Computed values

| crystal | space group | experiment | theory | result |
|---|---|---|---|---|
| Ag₈Mg₂Sb | C2/m, monoclinic | - | DFT (r2SCAN) | G-modulus 24.3 GPa; Young's modulus E 66.7 GPa; Poisson ratio 0.37; crystallographic density Dx 8.56 g/cm³; incompressibility K 84.7 GPa; universal anisotropy 2.8 |
| CdCu₂Sm₂ | P4/mbm, tetragonal | - | DFT (r2SCAN) | G-modulus 18 GPa; Young's modulus E 51 GPa |
| In₃Mg₃Zr₂ | Pmmm, orthorhombic | - | DFT (r2SCAN) | G-modulus 53.8 GPa; Young's modulus E 130 GPa; Poisson ratio 0.21; crystallographic density Dx 5.82 g/cm³; incompressibility K 75.5 GPa; universal anisotropy 0.11 |
| S₃SbSc | P2₁/m, monoclinic | - | r2SCAN+rVV10 | G-modulus 19 GPa; Young's modulus E 49 GPa |
| Ge₃La₂Pd₄Sb | P4̄m2, tetragonal | - | DFT (r2SCAN) | G-modulus 28.8 GPa; Young's modulus E 79.4 GPa; Poisson ratio 0.38; crystallographic density Dx 8.50 g/cm³; incompressibility K 109 GPa; universal anisotropy 0.26 |
| YCu3Au2 | P6/mmm | - | DFT (r2SCAN) | G-modulus 46.4 GPa; Young's modulus E 124 GPa; Poisson ratio 0.34; crystallographic density Dx 11.1 g/cm³; incompressibility K 129 GPa; universal anisotropy 0.15 |
| Sr3CaMn2FeO10 | I4mm | - | r2SCAN+U | G-modulus 96.0 GPa; Young's modulus E 239 GPa; Poisson ratio 0.24; crystallographic density Dx 5.26 g/cm³; incompressibility K 155 GPa; universal anisotropy 0.06 |
| CoGa₄Mg | Pmma, orthorhombic | - | DFT (r2SCAN) | G-modulus 46.4 GPa; Young's modulus E 119 GPa; Poisson ratio 0.28; crystallographic density Dx 6.35 g/cm³; incompressibility K 91.9 GPa; universal anisotropy 0.25 |
| rutile tantalum dioxide | - | - | r2SCAN+rVV10 | G-modulus 108 GPa; Young's modulus E 287 GPa |
| CaFe₂Pt | Cmcm, orthorhombic | - | DFT (r2SCAN) | G-modulus 22 GPa; Young's modulus E 60 GPa |
| Bi₂Ti₄Zn | I4/mcm, tetragonal | - | DFT-PBEsol | G-modulus 42 GPa; Young's modulus E 109 GPa |
| Na2ZrGe2O7 | P-1 | - | DFT (r2SCAN) | G-modulus 37.6 GPa; Young's modulus E 97.5 GPa; Poisson ratio 0.30; crystallographic density Dx 4.06 g/cm³; incompressibility K 78.9 GPa; universal anisotropy 1.3 |
| AgCr₄FeSe₈ | F4̄3m, cubic | - | DFT (r2SCAN) | G-modulus 28.2 GPa; Young's modulus E 75.1 GPa; Poisson ratio 0.33; crystallographic density Dx 5.60 g/cm³; incompressibility K 74.2 GPa; universal anisotropy 0.12 |
| BaF₇GaMn | C2/c, monoclinic | - | r2SCAN+U | G-modulus 27.9 GPa; Young's modulus E 74.1 GPa; Poisson ratio 0.33; crystallographic density Dx 4.92 g/cm³; incompressibility K 70.7 GPa; universal anisotropy 0.40 |
| rhombohedral perovskite praseodymium aluminate | - | - | DFT (r2SCAN) | G-modulus 125 GPa; Young's modulus E 311 GPa; Poisson ratio 0.25; crystallographic density Dx 6.67 g/cm³; incompressibility K 206 GPa; universal anisotropy 0.53 |
| calcium monocarboaluminate (Ca₄Al₂(CO₃)(OH)₁₂·5H₂O) | - | density = 2.17 g/cm³ (monocarboaluminate) | r2SCAN+rVV10 | G-modulus 22.0 GPa; Young's modulus E 57.1 GPa; Poisson ratio 0.30; crystallographic density Dx 2.28 g/cm³; incompressibility K 45.1 GPa; universal anisotropy 1.1 |
| Sc2HfAgN | P4/mmm | - | DFT (r2SCAN) | G-modulus 84.0 GPa; Young's modulus E 208 GPa; Poisson ratio 0.24; crystallographic density Dx 7.58 g/cm³; incompressibility K 132 GPa; universal anisotropy 0.05 |
| KN₂Ta | R3̄m, rhombohedral | - | r2SCAN+rVV10 | G-modulus 102 GPa; Young's modulus E 247 GPa |
| NaHf7Si7Te7 | C2/c | - | DFT (r2SCAN) | G-modulus 19 GPa; Young's modulus E 49 GPa |
| CsHfO₅V | Pna2₁, orthorhombic | - | DFT (r2SCAN) | G-modulus 41 GPa; Young's modulus E 102 GPa |
| MoO₆Sc₃ | Ia3̄, cubic | - | r2SCAN+U | G-modulus 78 GPa; Young's modulus E 205 GPa |
| AgLa₂Ru | P2/m, monoclinic | - | DFT (r2SCAN) | G-modulus 17.0 GPa; Young's modulus E 46.4 GPa; Poisson ratio 0.37; crystallographic density Dx 7.97 g/cm³; incompressibility K 56.9 GPa; universal anisotropy 1.7 |
| GeInIrO₆ | P3̄1c, trigonal | - | DFT (r2SCAN) | G-modulus 82.4 GPa; Young's modulus E 215 GPa; Poisson ratio 0.31; crystallographic density Dx 7.88 g/cm³; incompressibility K 178 GPa; universal anisotropy 0.27 |
| ordered Sr₀.₂₅Ca₀.₇₅O | Cmmm, orthorhombic | - | DFT-PBEsol | G-modulus 73 GPa; Young's modulus E 178 GPa |